First-principles data

At the r²SCAN+rVV10 level, rocksalt magnesium selenide (Fm-3m) shows a magnetic moment of 0.00 μB/formula unit.
At the HSE06+D3 level, CdHfO3 (R-3) shows a total spin moment of 0.00 μB/formula unit.
According to r2SCAN, Sr3Pt2Zn (Pnma) has a magnetic moment per formula unit of 0.00 μB.
According to HSE06, monoclinic Cl3Lu2N (P2_1/m) has a net magnetic moment of 0.00 μB per formula unit.
According to r²SCAN+rVV10, monoclinic SSe3Sn4 (Pm) has a total magnetic moment of 0.00 μB per formula unit.
According to r2SCAN, monoclinic NiSr4Zn3 (Pm) (remark: the magnetic order is undecided) has a total magnetic moment of 0.1 μB per formula unit.
According to r2SCAN, Cu2BeSiSe4 (Pc) has a total magnetic moment per formula unit of 0.00 μB.
At the HSE06 level, rhombohedral CoO6PtSr3 (R-3c) (remark: another spin order may be lower) shows a magnetic moment of 3.00 μB per formula unit.
According to r²SCAN+rVV10, NpCl2F2 (P-1) has a magnetic moment of 0.00 μB/formula unit.
According to HSE06, tetragonal CoFeNi2 (P4/mmm) has a net moment per formula unit of 6.46 μB.
At the r2SCAN level, SmMo6S8 (R-3) (remark: 4f moments left out) shows a magnetic moment per formula unit of 0.00 μB.
At the r2SCAN level, rhombohedral O9Ra3Sc4 (R-3m) shows a total magnetic moment of 0.00 μB/formula unit.
According to r2SCAN, cubic Fe4Ni6Pt3 (I-43m) has a magnetic moment of 17.81 μB/formula unit.
According to PBEsol, Fe6CoRh (P-4m2) (remark: doubtful; another spin order may be lower) has a net moment of 17.41 μB/formula unit.
At the r2SCAN level, umangite (Cu3Se2) (remark: the magnetic order is undecided) shows a magnetic moment per formula unit of 0.55 μB.
At the r²SCAN+U level, monoclinic Ir2MnO5 (C2/m) (remark: the magnetic order is undecided) shows a total magnetization per formula unit of 0.84 Bohr magnetons.
According to r²SCAN+rVV10, monoclinic In2O7P2 (P2_1/c) has a total magnetic moment of 0.00 μB per formula unit.
According to optB86b-vdW, Zn5Se4S (I-4) has a total spin moment of 0.00 μB/formula unit.
At the r2SCAN level, TbNi2Si2 (I4/mmm) (remark: 4f moments left out) shows a magnetic moment of 0.00 μB per formula unit.
At the r2SCAN level, orthorhombic SeTe2Zn3 (Imm2) shows a net magnetic moment of 0.00 μB/formula unit.
At the r²SCAN+rVV10 level, orthorhombic copper germanium telluride (Cu2GeTe3) (Imm2) shows a net moment of 0.00 μB/formula unit.
According to r2SCAN, orthorhombic B2H12Sr3 (Immm) has a total magnetic moment of 0.00 μB per formula unit.
According to r2SCAN, Co8Al7 (P4/m) has a total spin moment of 3.33 μB/formula unit.
According to PBEsol, trigonal MnNbP2 (P-3m1) (remark: another spin order may be lower) has a magnetic moment per formula unit of 1.90 μB.
According to r²SCAN+U, monoclinic CdCrF4 (P2_1/c) (remark: the magnetic order is undecided) has a magnetic moment of 4.00 μB/formula unit.
At the PBEsol level, BiSbTe2 (P3m1) shows a net moment per formula unit of 0.00 μB.
According to r2SCAN, rhombohedral CuGa3O6 (R3) (remark: the magnetic order is undecided) has a magnetic moment of 2.0 μB per formula unit.
According to r2SCAN, orthorhombic Ca4Cu3Ga (Pmc2_1) has a net moment of 0.00 μB/formula unit.
At the r2SCAN level, cubic CoSc (Pm-3m) shows a net moment of 0.00 μB/formula unit.
At the r2SCAN level, TaSi31 (Cm) (remark: the magnetic order is undecided) shows a magnetic moment of 1.00 μB/formula unit.
According to PBEsol, Ba3Bi5 (Fdd2) has a total magnetization per formula unit of 0.00 Bohr magnetons.
According to r2SCAN, monoclinic CsO6ReSr2 (P2_1/m) has a magnetic moment of 0.00 μB/formula unit.